Calculated properties

r2SCAN meta-GGA gives orthorhombic V4PdIn (Cmmm, orthorhombic) a conventional cell volume of 177.1 Å³ and a number of formula units Z of 2.
DFT (PBEsol) gives HfTi2C2 (P3m1) a conventional cell volume (Z = 2) of 130.8 Å³ and a volume per atom of 13.08 Å³.
HSE06 hybrid DFT predicts that merenskyite (PdTe2) has a conventional cell volume of 73.28 Å³ and a number of formula units Z of 1.
r2SCAN meta-GGA gives monoclinic SrLaBr5 (Cc, monoclinic) a conventional cell volume (Z = 4) of 897.4 Å³.
DFT-LDA predicts that NaAu2Ag2P4 (P-3m1) has a conventional cell volume of 179.1 Å³ and a number of atoms in the cell of 9.
MACE-MPA-0 (machine-learned potential) predicts that monoclinic Ca2Si3O8 (C2/m, monoclinic) has a conventional cell volume of 278.6 Å³ and a number of atoms in the cell of 26.
optB86b-vdW predicts that In2SeS (P3m1) has a conventional cell volume of 129.7 Å³ and a number of atoms in the cell of 4.
PET-MAD-S 1.6+D3(BJ) (machine-learned potential) gives LiGeP (P3m1) a conventional cell volume (3 atoms) of 55.09 Å³.
PET-OMAD-S (machine-learned potential) gives InGaB2N4 (I-42m) a conventional cell volume of 146.3 Å³, a number of atoms in the cell of 16 and a volume per atom of 9.141 Å³.
PET-OMat-S (machine-learned potential) gives rutile MnF2 a conventional cell volume of 82.83 Å³ and a number of atoms in the cell of 6.
r2SCAN meta-GGA gives orthorhombic BaGa2Ge2 (Cmcm, orthorhombic) a conventional cell volume (Z = 4) of 483.5 Å³ and a volume per atom of 24.17 Å³.
SevenNet-l3i5+D3(BJ) (machine-learned potential) predicts that tetragonal SnZnO2 (P4mm, tetragonal) has a conventional cell volume of 65.72 Å³ and a number of formula units Z of 1.
r2SCAN meta-GGA predicts that TiVP (Pnma) has a conventional cell volume of 161.4 Å³ and a number of formula units Z of 4.
r²SCAN+rVV10 predicts that monoclinic BiSbCl4 (P21, monoclinic) has a conventional cell volume of 350.4 Å³ and a number of atoms in the cell of 12.
PET-OMAD-S (machine-learned potential) gives orthorhombic Li2HOCl (Pnma, orthorhombic) a conventional cell volume of 290.2 Å³, a number of atoms in the cell of 20 and a volume per atom of 14.51 Å³.
DFT-LDA predicts that NaYRuH6 (F-43m) has a conventional cell volume of 324.4 Å³ and a number of formula units Z of 4.
DFT (PBEsol) gives orthorhombic Ag2SbOF5 (Imm2, orthorhombic) (remark: doubtful: two programs disagree under PBEsol) a conventional cell volume (18 atoms) of 337.0 Å³.
r2SCAN meta-GGA predicts that HfTiNb2Si8 (P2) has a conventional cell volume of 177.2 Å³ and a number of formula units Z of 1.
r²SCAN+rVV10 gives cubic Na3In5F12 (Im-3, cubic) a conventional cell volume (40 atoms) of 616.0 Å³.
EAM (force field) gives tetragonal CuAl3 (I4/mmm, tetragonal) a conventional cell volume of 124.7 Å³ and a number of atoms in the cell of 8.
r²SCAN+D4 predicts that orthorhombic La(OH)3 (Pmn21, orthorhombic) has a conventional cell volume of 149.9 Å³ and a number of formula units Z of 2.
r²SCAN+rVV10 predicts that cubic Y3NbO (Pm-3m, cubic) has a conventional cell volume (5 atoms) of 107.4 Å³.
PET-MAD-S 1.6 (machine-learned potential) predicts that orthorhombic MgYScPt2 (F222, orthorhombic) has a conventional cell volume (20 atoms) of 414.8 Å³.
HSE06 hybrid DFT gives tetragonal Hf8AlPb3 (P422, tetragonal) a conventional cell volume of 270.9 Å³ and a number of formula units Z of 1.
PET-MAD-S 1.6 (machine-learned potential) gives AlB3P2Sb2 (Cmm2) a conventional cell volume (Z = 2) of 270.0 Å³.
r2SCAN meta-GGA gives triclinic Li2Al2Si3O10 (P-1, triclinic) a conventional cell volume (Z = 4) of 644.0 Å³ and a volume per atom of 9.470 Å³.
SCAN gives HgGeSe2 (Pmn21) (remark: doubtful: it relaxed to a cell whose proportions differ from the given one's by over 8%) a conventional cell volume of 200.5 Å³, a number of atoms in the cell of 8 and a volume per atom of 25.06 Å³.
rigid-ion Morse (force field) predicts that SrAl2O4 (C2) has a conventional cell volume of 373.0 Å³ and a number of formula units Z of 4.
r2SCAN meta-GGA gives orthorhombic USeS (Pnma, orthorhombic) a conventional cell volume of 267.6 Å³, a number of atoms in the cell of 12 and a volume per atom of 22.30 Å³.
r²SCAN+rVV10 predicts that orthorhombic BaPdCu (Imma, orthorhombic) has a conventional cell volume (Z = 4) of 246.7 Å³.
r2SCAN meta-GGA gives tetragonal Ti2PdSn (I4/mmm, tetragonal) a conventional cell volume of 138.0 Å³ and a number of atoms in the cell of 8.
PBE0 predicts that orthorhombic RbLuZnF6 (Pnma, orthorhombic) has a conventional cell volume of 581.4 Å³ and a number of atoms in the cell of 36.